First-principles data

At the HSE06 hybrid DFT level, orthorhombic BaGe2O5 in Pbam shows a cell volume V (Z = 4) of 401.9 Å³.
According to DFT (PBEsol), tetragonal UPt2Ge2 in P4/nmm has a cell volume V of 180.6 Å³ and a number of atoms in the cell of 10.
According to PET-OMat-S+D3(BJ) (machine-learned potential), Ca2PI in P3m1 has a cell volume V (4 atoms) of 126.6 Å³ and a volume per atom of 31.66 Å³.
At the MACE-MPA-0+D3(BJ) (machine-learned potential) level, monoclinic ZnSnAsP in Cc shows a cell volume V of 381.6 Å³ and a number of formula units Z of 4.
According to r²SCAN+D3(BJ), hcp Kr in P63/mmc has a cell volume V (2 atoms) of 92.30 Å³ and a volume per atom of 46.15 Å³.
At the DFT-LDA level, hexagonal SiC in P-6m2 shows a cell volume V (Z = 1) of 17.52 Å³.
At the r2SCAN meta-GGA level, Mg5Nb4O15 in P1 shows a cell volume V (Z = 1) of 264.2 Å³.
According to PBE+D3(BJ), trigonal Ga6N5P in P3m1 has a cell volume V of 154.7 Å³, a number of atoms in the cell of 12 and a volume per atom of 12.89 Å³.
According to DFT (PBEsol), RuCoNi2Si8 in R3m has a cell volume V (hexagonal axes) of 477.6 Å³ and a number of formula units Z of 3.
According to PET-OMat-S (machine-learned potential), tetragonal Sc8Fe3RuPd4 in I4/mmm has a cell volume V of 537.6 Å³, a number of formula units Z of 2 and a volume per atom of 16.80 Å³.
According to DFT (PBE), orthorhombic TaNbWOs in Pnma has a cell volume V (Z = 4) of 264.6 Å³.
At the DFT (PBE) level, rhombohedral Cd2LaSbO6 in R-3 shows a cell volume V (hexagonal axes, Z = 3) of 443.2 Å³.
According to EAM (force field), PtPd2Cu9 in P4/mmm has a cell volume V of 148.3 Å³, a number of atoms in the cell of 12 and a volume per atom of 12.36 Å³.
At the PET-OMAD-S (machine-learned potential) level, beta-HgS in F-43m shows a cell volume V (8 atoms) of 202.6 Å³ and a volume per atom of 25.33 Å³.
According to DFT (PBEsol), orthorhombic Fe2Mn3Pt2Ni in Pmm2 has a cell volume V (Z = 1) of 98.03 Å³.
According to PET-OMat-S (machine-learned potential), rhombohedral SnZrBr6 in R-3 has a cell volume V (hexagonal axes, 24 atoms) of 827.8 Å³.